Simulation summary

compound  symmetry  system  theory  remark  result
FeNbF6  Fm-3m  -  PET-OMat-S (machine-learned potential)  -  lowest optical phonon at the zone centre (negative if imaginary) 32.33 cm⁻¹
VTeF2  P2/c  -  r2SCAN+U+rVV10  -  sizes of spin moments (with spin-orbit coupling, V) 2.24 μB
Pd3Be  Cmcm  (021) surface, ending in Pd over Pd and Be  r²SCAN  -  outer atoms move out from slab middle (Pd) -0.04 Å
delafossite CuFeO2  R-3m  -  vdW-DF2  the same as without the splitting, since it is a metal in vdW-DF2  highest phonon at Γ with LO-TO splitting 587 cm⁻¹
Ti5WZn2  I4/mmm  -  r²SCAN  -  volume 16 Å³/atom
Y7Ta3O18  P-1  -  r²SCAN  -  elastic constant (C44) 99.5 GPa; elastic constant (C55) 95.0 GPa; elastic constant (C66) 85.8 GPa; elastic constant (C14) -2.3 GPa; elastic constant (C15) -3.7 GPa; elastic constant (C16) 28.4 GPa
MgMnIn4S8  R3m  S-site Sb (next to 3 In and 1 Mg), 1 in 16  SCAN+rVV10  not the ground state; doubtful: it includes the strain energy of another functional's geometry  substitution energy 3.2 eV
La3RhSe2  I4/mmm  -  r2SCAN+rVV10  -  unscreened plasma energy of free electrons 3.53 eV; least unscreened plasma energy over polarisations 2.62 eV; lowest plasmon 1.33 eV; width of clear window above plasmon 0.00 eV; sunlight absorbed by an opaque piece 62 %; daylight through a 10 nm film 60 %
Ti3Mo  Cmmm  -  r2SCAN+D3(BJ)-ATM  -  volume 16 Å³/atom
K2CuAsBr6  Fm-3m  -  r2SCAN+rVV10  -  calculated band gap 0.3 eV
CaCoGeO4  Pnma  -  r2SCAN+U and HSE06  -  strongest infrared line 348 cm-1; strongest infrared line's intensity 649 km/mol; total infrared intensity 3651 km/mol; highest polar longitudinal frequency 813 cm-1
Tm5Re2O12  C2/m  -  PBEsol+U  -  static dielectric constant 16
Ca3IrO6  P21/c  -  r2SCAN shifted to the HSE06 gap  -  calculated onset above band gap 0.38 eV; onset of direct absorption at 10 per μm 2.40 eV; direct absorption at 589 nm 0.34 per μm; efficiency of an ideal solar cell 0.5 μm thick by direct absorption 16.6 %
Eu2BN2I  P21/m  -  r2SCAN and HSE06  -  electronic permittivity 4.29; ionic permittivity 4.27; refractive index 2.07; birefringence 0.040; reflectance below the gap 0.122; electronic polarisability 17.1 Å³ per formula unit
Sr6SnO8  Fm-3m  Sr-site Dy, in the growth that favours it most  r2SCAN with HSE06 band edges  further charges may be stable  formation energy with Fermi level in mid gap -0.44 eV
Ta3NbMoS10  R3m  -  r2SCAN+rVV10  -  field gradient Vzz (Nb) -7.95 ×10²¹ V/m²; field gradient's asymmetry (Nb) 0.08; quadrupole coupling size (Nb) 61.5 MHz; highest NQR line (Nb) 10.2 MHz; field gradient Vzz (Mo) -8.71 ×10²¹ V/m²; field gradient's asymmetry (Mo) 0.00
BiGaTe  Cm  -  r2SCAN+rVV10  -  electrons per atom (filled shells, Ga 4p) 1.9; electrons per atom (filled shells, Te 5s) 1.7; band centre from the valence band top (filled shells, Te 5s) -11.00 eV; electrons per atom (filled shells, Te 5p) 4.2; band centre from the valence band top (filled shells, Te 5p) -2.59 eV
Ni3Co  P63/mmc  -  HSE  -  calculated band gap 0.0 eV
YBe2VN4  I-42m  -  r²SCAN  -  density 4.38 g/cm³; energy above competing phases 163 meV/atom; cohesive energy 5.61 eV/atom
TlCrTe2  P-3m1  -  r2SCAN+rVV10  -  sizes of spin moments (with spin-orbit coupling, Cr) 3.26 μB
LaRh2Zn4  P42/mnm  -  r²SCAN  -  elastic constant (C11) 129 GPa; elastic constant (C12) 95.5 GPa; elastic constant (C13) 106 GPa; elastic constant (C33) 147 GPa; elastic constant (C44) 30.2 GPa; elastic constant (C66) 40.2 GPa
RhTaO4  P2/c  -  r²SCAN  -  cohesive energy with spin-orbit coupling 6.18 eV/atom
BaZnOS  Cmcm  -  r²SCAN  -  electrons per atom (filled shells, S 3p) 5.3; band centre from the valence band top (filled shells, S 3p) -1.92 eV
RbFeSiO4  P312  -  r²SCAN  -  formation energy -2.4 eV/atom
AuPbBi  Fddd  -  r²SCAN  -  volume 26 Å³/atom
alpha-MgSO4  -  O-site N, site 8g at 0.23 0.46 0.25  HSE  further charges may be stable  transition level above valence band (0/-1) 3.01 eV; transition level below conduction band (0/-1) 4.78 eV
HgSe2·2NH3  P-1  -  r2SCAN+rVV10  -  formation energy -0.3 eV/atom
MgLaCuGa2  I-4m2  (1 0 0) slab, 4.3 Å film  GGA-PBEsol  -  density of states within about 0.2 eV of the Fermi level 0.905 states/eV per atom
Na2Au  I4/mcm  (1 1 0) slab  r²SCAN  -  surface energy 0.4 J/m2
MgZnTeSe  R3m  -  HSE  -  calculated band gap 2.5 eV
bcc Fe  Im-3m  -1.6% uniaxial strain along [111]  PBEsol+DMFT  -  largest lasting moment of a d shell in the paramagnet 1.606 μB; largest instantaneous moment of a d shell 2.256 μB
V2Si2O7  Fd-3m  -  HSE  -  calculated band gap 3.7 eV